r2SCAN predicts that LaCu11Ga in C2/m has a unit cell volume of 353.9 Å³ and a number of atoms in the cell of 26.
rev-vdW-DF2 predicts that ZrPt3Se6Te2 in P3m1 has a unit cell volume (12 atoms) of 276.6 Å³ and a volume per atom of 23.05 Å³.
HSE06 gives half-Heusler CuCdSb a unit cell volume of 254.3 Å³ and a number of atoms in the cell of 12.
PET-OMAD-S (machine-learned potential) predicts that zinc-blende scandium nitride in F-43m has a unit cell volume of 113.3 Å³, a number of atoms in the cell of 8 and a volume per atom of 14.16 Å³.